Within r2SCAN+U, with HSE06's ε∞, TaV2O6 (space group P1, #1) is found to have a maximum zone-center phonon frequency with LO-TO splitting of 918 1/cm and a greatest of the three principal refractive indices of 2.33.